[PBE0] hexagonal lanthanum oxide (#164), hydrogen interstitial neighboring hafnium at the lanthanum position (Hᵢ–Hf_La) (remark: a level of Hf_La–H_i(-2) may be missing): complex binding energy for (Hf_La-Hᵢ)′′ from Hf_La′ + Hᵢ′ (positive means attraction) = -0.03 eV
[hybrid DFT (HSE06)] ferroelectric orthorhombic hafnium oxide, tantalum at the hafnium position neighboring silicon at the hafnium position (TaHf–SiHf): complex binding energy for (Si_Hf-Ta_Hf)•• from Si_Hf• + Ta_Hf• (positive means attraction) = 0.20 eV, complex binding energy for (Si_Hf-Ta_Hf)• from Si_Hf× + Ta_Hf• (positive means attraction) = 0.35 eV, complex binding energy for (Si_Hf-Ta_Hf)′ from Si_Hf′ + Ta_Hf× (positive means attraction) = 0.33 eV, complex binding energy for (Si_Hf-Ta_Hf)′′ from Si_Hf′′ + Ta_Hf× (positive means attraction) = 0.24 eV
[hybrid DFT (HSE06)] wurtzite gallium nitride, interstitial nitrogen neighboring arsenic at the nitrogen position (Nᵢ–As_N) (remark: As_N–N_i(-1) is lower with its parts further apart): complex binding energy for n-type limit, E_F = E_c (positive means attraction) = -0.43 eV
[DFT (r2SCAN)] monoclinic ZrO2 (P21/c), F on O's site next to a vacancy of O: complex binding energy for (F_O-V_O)••• from F_O• + V_O•• (positive means attraction) = -0.30 eV, complex binding energy for (F_O-V_O)•• from F_O• + V_O• (positive means attraction) = -0.20 eV, complex binding energy for (F_O-V_O)• from F_O• + V_O× (positive means attraction) = 0.02 eV, complex binding energy for (F_O-V_O)× from F_O• + V_O′ (positive means attraction) = 0.28 eV
[DFT (r2SCAN)] wurtzite AlN (P63mc), Be on Al's site next to C on N's site (remark: Be_Al–C_N(+4) may not be converged; C_N(+4) may not be converged): complex binding energy for (Be_Al-C_N)•••• from Be_Al× + C_N•••• (positive means attraction) = 3.57 eV
[PBE0] bixbyite scandium oxide, hydrogen interstitial neighboring the hydrogen interstitial (Hᵢ–Hᵢ): complex binding energy for (Hᵢ-Hᵢ)•• from Hᵢ• + Hᵢ• (positive means attraction) = -0.21 eV, complex binding energy for (Hᵢ-Hᵢ)× from Hᵢ′ + Hᵢ• (positive means attraction) = 0.48 eV, complex binding energy for (Hᵢ-Hᵢ)′′ from Hᵢ′ + Hᵢ′ (positive means attraction) = -0.11 eV
[hybrid DFT (HSE06)] α-quartz silica, carbon at the silicon position neighboring arsenic at the silicon position (CSi–AsSi) (remark: the host may rearrange around As_Si–C_Si(-1)): complex binding energy for E_F = E_v + E_g/2 (positive means attraction) = 0.47 eV
[DFT (r2SCAN)] c-boron nitride, hydrogen interstitial neighboring sulfur at the nitrogen position (Hᵢ–S_N): complex binding energy for (S_N-Hᵢ)× from S_N• + Hᵢ′ (positive means attraction) = 1.56 eV